Calculated properties

compound & symmetry & method & result \\
\hline
Fe1 O6 Rh1 Sr3 & R$\bar{3}$c & r²SCAN+U & magnetization 0.40 T \\
Al1 H1 O4 Si1 & P2$_1$/c & r²SCAN shifted to the HSE06 gap & photon energy at which the direct absorption coefficient reaches 1 μm⁻¹ 8.31 eV; calculated absorption threshold measured from the band-gap energy 0.30 eV; photon energy at which the direct absorption coefficient reaches 10 μm⁻¹ 9.34 eV; 589 nm absorption coefficient due to k-conserving transitions 0.00 per μm; ideal solar cell efficiency for a 0.5 μm thick absorber with direct absorption only 0.0 % \\
Sr2RhHfO6 & C2/m & r²SCAN & size of the spin moment per rhodium atom with spin-orbit interaction included 0.49 μ_B; total spin mag. moment incl. SO coupling 0.98 μB per formula unit \\
Ag3 Te4 Ti1 Tl1 & P$\bar{4}$3m & r²SCAN+rVV10 & VBM-referenced center of mass of the occupied Ti 3d partial DOS -1.79 eV; number of 5s electrons per tellurium atom in filled states 1.8; VBM-referenced center of mass of the occupied Te 5s partial DOS -11.05 eV; number of 5p electrons per tellurium atom in filled states 4.6; VBM-referenced center of mass of the occupied Te 5p partial DOS -2.44 eV \\
Mg3HgSe2Te2 & P3m1 & AM05 & electron band mass 0.11 m_0 \\
Cl3 Fr1 & Pnma & r²SCAN+rVV10 & average volume per atom 34.2 Å^3/atom \\
Br2 Cl6 K3 W1 & C2/m & r²SCAN+U+rVV10 & ΔE$_{hull}$ 104 meV per atom; calculated density 2.99 g/cm^3 \\
Pd3CuAu2 & Cmmm & r²SCAN & enthalpy of formation -0.09 eV/atom \\